Computed values

* V₄Ni₅ (I4/mmm): PBEsol unit cell volume (18 atoms) 205.0 Å³
* CaPt(BO₃)₂ (R3̄): r2SCAN+rVV10 conventional cell volume (hexagonal axes) 315.6 Å³, number of formula units Z 3
* AlWO4 (I41md): r²SCAN volume of the conventional unit cell (Z = 4) 241.0 Å³
* Au₆InSn (P4/mmm): revPBE cell volume V 158.5 Å³, number of formula units Z 1